Computed values

Na<sub>2</sub>BeO<sub>2</sub> (sodium beryllate) [Fmmm, no. 69] by r²SCAN → density 2.71 g/cm³, energy above competing phases 155 meV/atom, cohesive energy 4.25 eV/atom
Pb<sub>5</sub>(PO<sub>4</sub>)<sub>3</sub>Cl (lead chloride phosphate) [P6<sub>3</sub>/m, no. 176] by HSE06 → formation energy -1.91 eV/atom
Nb<sub>5</sub>Sr<sub>5</sub>O<sub>17</sub> [Pnnm, no. 58] by r²SCAN → mean Bader basin volume (Sr) 16.5 Å³, mean Bader basin volume (Nb) 9.3 Å³, mean Bader basin volume (O) 14.2 Å³
HgAg<sub>2</sub>O<sub>2</sub> [P4<sub>3</sub>2<sub>1</sub>2, no. 96] by r²SCAN shifted to the HSE06 gap → refractive index at 589 nm (across c) 2.85, refractive index at 589 nm (along c) 3.06
Ga<sub>3</sub>Pt<sub>4</sub>CoY<sub>2</sub> [P-4m2, no. 115] by r²SCAN → field gradient Vzz (Y) 3.52 ×10²¹ V/m², field gradient's asymmetry (Y) 0.10, field gradient's asymmetry (Co) 0.00
SrMg4Ag5 [P4/mmm] by r²SCAN → bulk modulus 58 GPa
PbSnZnBeP<sub>4</sub> [I-4, no. 82] by PET-OMat-S (machine-learned potential) → volume 22.2 Å³/atom
NiFe<sub>4</sub>Mn [Amm2, no. 38], (010) face, 5.7 Å film by HSE06 (remark: doubtful: it includes the strain energy of another functional's geometry) → surface energy 1.75 J/m2